Computed values

## Ca$_2$Fe$_2$Ge$_2$C (C2/m)
r2SCAN results
energy of formation: -0.3 eV/atom

## a-Al-Si-O-N (cation ratio Al:Si = 89:11, N/(N+O) = 0.45)
r²SCAN with HSE06's shift results
remark: a learned potential made the glass
calculated Tauc gap: 4.526 eV
refractive index at 633 nm: 1.871